DFT results

BEEF-vdW gives Nb8Rh in I4/mmm a cell volume V (18 atoms) of 318.1 Å³. MS0 predicts that MgHgO₂ in R-3m, #166 has a cell volume V (hexagonal axes) of 160.6 Å³ and a number of formula units Z of 3. LDA predicts that Lu₂S₂BrI in Pmm2, #25 has a cell volume V of 168.6 Å³ and a number of formula units Z of 1. r2SCAN+rVV10 gives IrTeF7 in C2/m a cell volume V of 585.4 Å³, a number of atoms in the cell of 36 and a volume per atom of 16.26 Å³. PET-OMat-S (machine-learned potential) gives rock-salt yttrium monoantimonide a cell volume V (8 atoms) of 239.2 Å³ and a volume per atom of 29.91 Å³. PBE gives Li2AgSn in F-43m a cell volume V of 284.3 Å³ and a number of atoms in the cell of 16. SevenNet-0 (machine-learned potential) gives Cd2SeTe in I-42d a cell volume V of 528.7 Å³ and a number of formula units Z of 4. PET-OMAD-S (machine-learned potential) gives Pb₅S₂Se₂Te in C2/m, #12 a cell volume V of 568.0 Å³, a number of formula units Z of 2 and a volume per atom of 28.40 Å³. PBE predicts that Ir₂GaPb in P-6m2, #187 has a cell volume V (Z = 1) of 76.84 Å³ and a volume per atom of 19.21 Å³. PBE+U predicts that SrVB₃O₇ in Cmme, #67 has a cell volume V of 457.4 Å³, a number of atoms in the cell of 48 and a volume per atom of 9.530 Å³. SevenNet-l3i5 (machine-learned potential) gives CoB (cobalt monoboride) in Cmcm, #63 a cell volume V (8 atoms) of 62.00 Å³ and a volume per atom of 7.750 Å³. r2SCAN+D3(BJ)-ATM gives Ca₂Al₃Se₆ in C2/m, #12 a cell volume V (22 atoms) of 501.0 Å³. PET-MAD-S 1.6 (machine-learned potential) predicts that Sn7Pb6Si in R3m has a cell volume V (hexagonal axes) of 1546 Å³, a number of formula units Z of 3 and a volume per atom of 36.80 Å³. LDA gives MgTiZnGa in Pmmm, #47 a cell volume V of 60.65 Å³ and a number of atoms in the cell of 4. r²SCAN predicts that CsCl-type lanthanum monoantimonide has a cell volume V of 62.66 Å³ and a number of atoms in the cell of 2. PBEsol gives CdIn₂PbAs₄ in I-42m, #121 a cell volume V of 461.2 Å³ and a number of formula units Z of 2. SevenNet-l3i5 (machine-learned potential) predicts that PdAu in R-3m has a cell volume V (hexagonal axes) of 100.6 Å³ and a number of formula units Z of 3. r²SCAN predicts that VRh3Ge2 in Imma has a cell volume V of 333.8 Å³, a number of formula units Z of 4 and a volume per atom of 13.91 Å³. PBE gives Y₂Fe in I4/mcm, #140 a cell volume V (Z = 4) of 288.1 Å³. PBEsol gives Mg₂ZnN₂ in I4/mmm, #139 a cell volume V (Z = 2) of 159.4 Å³. PBE gives C₂GeSi in C2/m, #12 a cell volume V (16 atoms) of 182.0 Å³. CHGNet 0.3.0+D3(BJ) (machine-learned potential) gives Li₄TaCo₃O₈ in R-3m, #166 a cell volume V (hexagonal axes, Z = 3) of 436.7 Å³ and a volume per atom of 9.098 Å³. rigid-ion Morse (force field) gives ZnSnO₃ (zinc tin trioxide) in C2/m, #12 a cell volume V (20 atoms) of 253.4 Å³. PBEsol gives MoS (molybdenum monosulfide) in P6₃/mmc, #194 a cell volume V (Z = 2) of 56.00 Å³.